Calculated properties

| Formula | Symmetry | Theory | Result |
|---|---|---|---|
| AlRuY2 | #123 | HSE06 | minimum optical phonon frequency ω_min at the Γ point (imaginary modes negative) 112.9 cm-1 |
| Hg2Zn4S5Se | R3m | PET-OMat-S (machine-learned potential) | minimum optical phonon frequency ω_min at the Γ point (imaginary modes negative) 23.28 cm-1 |
| GaInSc4N2 | #187 | PBEsol | minimum optical phonon frequency ω_min at the Γ point (imaginary modes negative) 71.58 cm-1; e-ph resistivity at room temperature (I ∥ ab) 22.93 uOhm cm; electron-phonon coupling constant λ 0.643; 300 K electron mean free path 4.672 nm |
| MoKCs2BrF5 | #107 | CHGNet 0.3.0+D3(BJ) (machine-learned potential) | minimum optical phonon frequency ω_min at the Γ point (imaginary modes negative) 34.20 cm-1 |
| ZnPt2Rh | #65 | PBEsol | minimum optical phonon frequency ω_min at the Γ point (imaginary modes negative) 68.02 cm-1 |
| ZnNbSc2 | #123 | HSE06 | minimum optical phonon frequency ω_min at the Γ point (imaginary modes negative) 130.2 cm-1 |
| BiInO2 | #166 | HSE06 | minimum optical phonon frequency ω_min at the Γ point (imaginary modes negative) 57.51 cm-1 |
| Co2BaGe2 | #139 | MACE-MPA-0 (machine-learned potential) | minimum optical phonon frequency ω_min at the Γ point (imaginary modes negative) 92.29 cm-1 |